Calculated properties

Task: estimate the r2SCAN result for tetragonal iron palladium antimonide Fe4Pd15Sb [P4/mmm].
Answer: Fe 3d projected DOS at the Fermi level (states/eV per Fe atom) 0.42, Pd 4d projected DOS at the Fermi level (states/eV per Pd atom) 0.36, Sb 5s projected DOS at the Fermi level (states/eV per Sb atom) 0.034 and Sb 5p projected DOS at the Fermi level (states/eV per Sb atom) 0.40

Q: What does r2SCAN give for a randomly substituted solid solution of PbZr0.25Hf0.75O3 [Pbam]?
A: The enthalpy of mixing is 0.2 meV atom⁻¹, the interaction parameter Ω is 0.005 eV per shared site, the mass density is 9.66 g cm⁻³ and the relative excess volume V^E/V_Vegard is 0.0 %.

Task: estimate the r2SCAN result for pyrite-type MgSe2.
Answer: shear modulus of elasticity 34 GPa and Young's modulus (Y) 84 GPa

Q: What does r2SCAN give for tetragonal intermetallic VPt12Al3 [P4/mmm]?
A: The enthalpy of formation is -0.69 eV per atom.